Computed values

According to MS0, Fe2Co3PtNi2 in Cmmm, No. 65 (remark: another spin order may be lower) has a magnetic moment of 13.10 μB/formula unit.

At the HISS level, Fe2PtCoNi4 in P4/mmm, No. 123 (remark: another spin order may be lower) shows a net magnetisation per formula unit of 11.92 Bohr magnetons.

According to r2SCAN+rVV10, CsHgP in P63/mmc has a magnetic moment of 0.00 μB/formula unit.

At the r2SCAN level, In3MoO6 in Ia-3 shows a net magnetic moment of 0.00 μB per formula unit.